Simulation summary

Calculations on AuGa alloyed with Zn at 6 of 12 Au positions and In at 2 of 12 Ga positions with r2SCAN (remark: it fails the test of stability) yield a relative volume of formation of 0.28 %, an energy of formation ΔE_f of -0.0813 eV/atom and an energy above the convex hull of competing phases of 0.1020 eV/atom.

With r2SCAN, we obtain for hexagonal YNi3ZnB (P6/mmm, no. 191) an energy above the convex hull of 0.0 meV per atom, a cohesion energy of 4.82 eV/atom, a Fermi-level density of states of 0.37 per eV per atom, a bare Sommerfeld coefficient of 5.22 mJ/(mol K²) and a density of 7.43 g/cc.

Calculations on rhombohedral Zn17Ga2 (R-3m, no. 166) with r2SCAN yield an energy above the convex hull of 98 meV per atom, a cohesion energy of 1.52 eV/atom, a Fermi-level density of states of 0.27 per eV per atom, a bare Sommerfeld coefficient of 12.2 mJ/(mol K²) and a density of 7.00 g/cc.

With PBEsol+DMFT, we obtain for cubic Co3InC (Pm-3m, no. 221) a Sommerfeld coefficient γ of 11.490 mJ/(mol K²).

With r2SCAN+rVV10, we obtain for monoclinic Sr3Sn2Bi4 (C2/c, no. 15) an energy above the convex hull of 82 meV per atom, a cohesion energy of 3.17 eV/atom, a Fermi-level density of states of 0.11 per eV per atom, a bare Sommerfeld coefficient of 2.25 mJ/(mol K²), a density of 6.85 g/cc and a SOC-corrected formation energy of -0.613 eV/atom.

With r2SCAN, we obtain for BaRu4Sn6 (I-42m) an energy above the convex hull of 38 meV per atom, a cohesion energy of 4.50 eV/atom, a Fermi-level density of states of 0.53 per eV per atom, a bare Sommerfeld coefficient of 13.8 mJ/(mol K²), a density of 8.61 g/cc and a SOC-corrected formation energy of -0.245 eV/atom.

With r2SCAN, we obtain for BaPt2Zn3 (P6/mmm) an energy above the convex hull of 66 meV per atom, a cohesion energy of 3.57 eV/atom, a Fermi-level density of states of 0.33 per eV per atom, a bare Sommerfeld coefficient of 4.68 mJ/(mol K²), a density of 10.24 g/cc and a SOC-corrected formation energy of -0.573 eV/atom.

With r2SCAN+rVV10, we obtain for amorphous Ta–Y–O (23.8 at.% Ta, 6.7 at.% Y and 69.5 at.% O) (remark: a learned potential made the glass) a vibrational entropy S_vib at 300 K of 2.44 k_B per atom and a zero-point vibrational energy (ZPVE) of 70.2 meV per atom.